Simulation summary

According to hybrid DFT (HSE06), AlB2-type yttrium disilicide (under uniaxial strain of +1.6% in the [0001] direction) has a lowest optical-branch frequency at the BZ center (negative for an imaginary mode) of 95.75 cm^-1.
At the DFT (LDA) level, Ag2TeS2Se (Cc) shows a calculated maximum gap around the Fermi energy of 1.139 eV and a calculated gap between the highest occupied and lowest unoccupied levels of 1.139 eV.
According to hybrid DFT (HSE06), KAlSe2 (I4/mcm) (+2.4% biaxial strain in the (001) plane, other dimensions held) has a calculated E_g (direct) of 3.870 eV, a median optical transition energy of 7.209 eV, a strain energy per atom of 4.643 meV per atom and a half-trace of the in-plane stress tensor (compression negative) of 1.127 GPa.
At the DFT (r2SCAN) level, BaInSn (P-6m2) shows a density of states at the Fermi level with spin-orbit coupling of 0.49 per eV per atom.
According to DFT (r2SCAN), CaMoN2 (P6_3/mmc) has a Mo quadrupolar coupling constant C_Q (absolute value) of 2.67 MHz, a maximum molybdenum nuclear quadrupole resonance (NQR) frequency of 0.801 MHz, a V_zz at the N nucleus of -2.43 ×10²¹ V/m², an EFG asymmetry parameter η at the N site of 0.00, a N quadrupolar coupling constant C_Q (absolute value) of 1.20 MHz and a maximum nitrogen nuclear quadrupole resonance (NQR) frequency of 0.899 MHz.
According to DFT (r2SCAN), GeMo2N4 (Aem2) has a formation energy from the elements of -0.41 eV atom⁻¹.
At the r2SCAN+rVV10 level, tetragonal CsAgO(101) on top of tetragonal MgGeP2(100) shows a work of separation of 0.81 J m⁻², a shortest film–substrate distance of 1.76 Å and an interfacial dipole of -2.08 eV.
At the DFT (r2SCAN) level, Pt2Ga2Al (P-3m1) shows a nearest-neighbour bond length d(Pt–Ga) of 2.50 Å and a nearest-neighbour bond length d(Pt–Al) of 2.59 Å.
According to r2SCAN+rVV10, a (001)-oriented Rb4Zr6CCl18 surface (C2/m) (outermost layer Rb2Cl6, subsurface 3 Zr, from the bulk band edges) has a surface ionization potential (IP) of 5.00 eV.
According to DFT (r2SCAN), SrRh2GeP (I4mm) has a formation energy from the elements of -0.96 eV atom⁻¹.
At the r2SCAN+U+rVV10 level, C2H14CuF8N2O4V2 (P-1) shows an effective mass of electrons at an angle of 7° to the crystallographic a axis of 9.0 m_0 and an electron effective mass m_e* at 8° from the (001) normal of 34 m_0.
According to r2SCAN with HSE06 band edges, an yttrium-site vacancy in yttrium oxytungstate (Y2WO6) (P2_12_12_1) (4a position (0.02, 0.1, 0.47), optimal growth conditions for forming this defect) has a formation energy at the VBM for charge state +2 of 1.61 eV, a formation energy at the VBM for charge state -1 of 6.65 eV, a formation energy at the VBM for charge state -2 of 8.10 eV and a formation energy at the VBM for charge state -3 of 10.21 eV.